DFT results

1. Ag₂ZnSiTe₄ (I4̄, No. 82), p-type conduction: r2SCAN + spin-orbit coupling (remark: The undoped crystal's own electrons and holes change the coefficient by 10 μV/K or more up to 10¹⁸ per cm³ at 900 K, and the second set's often at heavier doping and lower temperature too. Those values hang on the gap, and on giving electrons and holes the same relaxation time. r2SCAN usually makes a gap too narrow. HSE06 gives these bands a gap of 1.38 eV) Seebeck coefficient at 600 K (doping 1e+18 per cm³) 541 μV/K, Seebeck coefficient at 600 K (doping 1e+19 per cm³) 348 μV/K, Seebeck coefficient at 600 K (doping 1e+20 per cm³) 184 μV/K, Seebeck coefficient at 600 K (doping 1e+21 per cm³) 74 μV/K